Calculated properties

We ran DFT-r2SCAN on the (111) face of MnCaSb3 in Pbcm, orthorhombic and found that its surface energy is 0.52 J/m2.

We ran r²SCAN+rVV10 on the (114) surface of InSn2Br5 in I4/mcm and found that its surface energy is 0.21 J/m2.

When the (100) surface of LaMnSi in P4/nmm (4.0 Å film) is calculated with DFT-PBEsol, the surface energy is 1.48 J/m2.

When the (100) face of tetraindium tritelluride in Pnnm, orthorhombic (In termination above In and InTe3) is calculated with r²SCAN+rVV10, the surface energy is 0.51 J/m2.

We ran DFT-r2SCAN on the (11-20) face of Al3O7P in R3m, rhombohedral (AlO termination above O) and found that its surface energy is 2.35 J/m2.

When the (100) surface of MgCuP in Pnma (ending in Mg over Cu) is calculated with DFT-r2SCAN, the surface energy is 0.98 J/m2.

We ran r²SCAN+rVV10 on the (12-30) surface of Sm(OH)3 in P63/m and found that its surface energy is 0.64 J/m2.

When the (110) face of BiLa3O2 in I4/mmm, tetragonal is calculated with DFT-r2SCAN, the surface energy is 0.69 J/m2.